Simulation summary

Task: estimate the GFN1-xTB (tight binding) result for Al1 As4 Ga3 (P3m1, trigonal).
Answer: unit-cell volume 374.5 Å³, number of atoms in the cell 16 and volume per atom 23.41 Å³

Task: estimate the DFT (PBEsol) result for dititanium trioxide (Ti2O3) (Ia-3, cubic).
Answer: volume of the conventional unit cell (Z = 16) 836.1 Å³ and volume per atom 10.45 Å³

Q: What does PET-OMat-S (machine-learned potential) give for ferroelectric lithium metaniobate?
A: The unit cell volume (hexagonal axes, Z = 6) is 331.6 Å³ and the volume per atom is 11.05 Å³.

Task: estimate the SevenNet-l3i5+D3(BJ) (machine-learned potential) result for sodium stannite (Na2SnO2) (P212121, orthorhombic).
Answer: cell volume 323.5 Å³ and number of atoms in the cell 20

Task: estimate the r2SCAN meta-GGA result for Nb4B2SnP (P-6m2).
Answer: cell volume (Z = 1) 122.5 Å³

Task: estimate the optB86b-vdW result for europium hexaboride (EuB6) (Pm-3m, cubic).
Answer: unit cell volume (7 atoms) 71.19 Å³

Q: What does DFT (PBEsol) give for Mg2 Pt1 Si1 (P63/mmc, hexagonal)?
A: The cell volume V (Z = 2) is 134.0 Å³ and the volume per atom is 16.75 Å³.

Task: estimate the r2SCAN meta-GGA result for CoB (Cmcm).
Answer: conventional cell volume (8 atoms) 61.00 Å³

Task: estimate the r2SCAN meta-GGA result for MgAgAs-type LuAuSn.
Answer: cell volume V (12 atoms) 287.8 Å³

Task: estimate the HSE06 hybrid DFT result for Cs2 Li4 S1 Se2 (I4/mmm, tetragonal).
Answer: volume of the unit cell 443.5 Å³ and number of atoms in the cell 18

Task: estimate the PET-MAD-S 1.6 (machine-learned potential) result for rocksalt zirconium(IV) carbide.
Answer: unit cell volume (8 atoms) 105.4 Å³ and volume per atom 13.18 Å³

Task: estimate the PBE+D3(BJ) result for NbSe2 (P63/mmc).
Answer: unit cell volume 123.8 Å³ and number of formula units Z 2

Q: What does SevenNet-l3i5 (machine-learned potential) give for Ge2 O6 Sn1 (C222, orthorhombic)?
A: The unit cell volume is 336.4 Å³ and the number of formula units Z is 2.

Task: estimate the HSE06 hybrid DFT result for SrCd2H6 (C2/m).
Answer: volume of the unit cell (18 atoms) 317.6 Å³ and volume per atom 17.64 Å³

Q: What does PET-OMAD-S (machine-learned potential) give for wolframite-type scandium orthoniobate (P2/c, monoclinic)?
A: The unit-cell volume (Z = 2) is 138.1 Å³.

Q: What does DFT (PBEsol) give for Cs2 Ge1 I6 Sn1 (P4/mmm, tetragonal)?
A: The conventional cell volume (10 atoms) is 434.3 Å³.

Q: What does revPBE+D3(BJ) give for zinc tin nitride (ZnSnN2) (P3m1, trigonal)?
A: The unit cell volume is 54.82 Å³ and the number of atoms in the cell is 4.

Task: estimate the HSE06 hybrid DFT result for F6 Li1 Rb2 Y1 (Fm-3m, cubic).
Answer: conventional cell volume (Z = 4) 635.8 Å³ and volume per atom 15.89 Å³

Task: estimate the SevenNet-l3i5 (machine-learned potential) result for Pb1 Si1 (P63/mmc, hexagonal).
Answer: volume of the unit cell (Z = 2) 108.6 Å³

Task: estimate the PET-OMat-S (machine-learned potential) result for B2 Co1 Pt1 (I-4m2, tetragonal).
Answer: unit-cell volume 150.6 Å³ and number of atoms in the cell 16

Task: estimate the r2SCAN+rVV10 result for Cu2 Sn1 Te4 Tl2 (Ibam, orthorhombic).
Answer: cell volume V (36 atoms) 1071 Å³

Q: What does r2SCAN meta-GGA give for LuInTe2 (R3m)?
A: The cell volume V (hexagonal axes, 12 atoms) is 399.6 Å³ and the volume per atom is 33.30 Å³.

Task: estimate the r2SCAN meta-GGA result for Nb2 Rh1 (I4/mcm, tetragonal).
Answer: unit cell volume 205.0 Å³, number of formula units Z 4 and volume per atom 17.08 Å³

Task: estimate the r2SCAN meta-GGA result for O5 W1 Zn3 (P-62m, hexagonal).
Answer: volume of the conventional unit cell 669.1 Å³ and number of formula units Z 6